DFT results

* sodium antimony disulfide (NaSbS2) (Pm): r2SCAN+rVV10 unit-cell volume (4 atoms) 94.11 Å³, volume per atom 23.53 Å³
* MnCo (P4/mmm): SevenNet-0 (machine-learned potential) (remark: not the ground state) unit-cell volume (Z = 1) 21.09 Å³
* NaIr4Sb12 (Im-3): DFT-r2SCAN unit-cell volume (34 atoms) 825.5 Å³, volume per atom 24.28 Å³
* CoNi3 (P6_3/mmc): EAM (force field) unit-cell volume (Z = 2) 88.09 Å³
* CuScSiTe4 (I-4): DFT (LDA) unit-cell volume 426.0 Å³, number of formula units Z 2, volume per atom 30.43 Å³
* YScHfSe5 (P2/c): r2SCAN+rVV10 unit-cell volume 1691 Å³, number of atoms in the cell 64
* K2TaVO6 (Amm2): DFT-PBEsol unit-cell volume (20 atoms) 245.9 Å³, volume per atom 12.29 Å³
* layered perovskite lanthanum dititanate (P2_1): DFT-PBE unit-cell volume (44 atoms) 573.3 Å³, volume per atom 13.03 Å³
* Au2Cu3Al5 (C2/m): EAM (force field) (remark: doubtful: it relaxed to a cell whose proportions differ from the given one's by over 8%) unit-cell volume 333.7 Å³, number of atoms in the cell 20
* MoSb2Te (P-1): DFT-r2SCAN unit-cell volume (Z = 4) 434.2 Å³
* Nb2CoCu (Pm): DFT-PBE unit-cell volume 58.41 Å³, number of formula units Z 1, volume per atom 14.60 Å³
* Nb3V2Te4 (Cm): r2SCAN+rVV10 unit-cell volume 407.3 Å³, number of formula units Z 2
* Mn2SnPb3 (Fmm2): DFT-PBEsol unit-cell volume 518.8 Å³, number of formula units Z 4
* V3Mo3Ge2 (R32): LAK unit-cell volume (hexagonal axes) 350.9 Å³, number of atoms in the cell 24
* Li2MgZrO4 (I-4m2): DFT-PBEsol unit-cell volume (16 atoms) 157.7 Å³
* Sc2Si3 (Cmcm): DFT-r2SCAN unit-cell volume (20 atoms) 346.0 Å³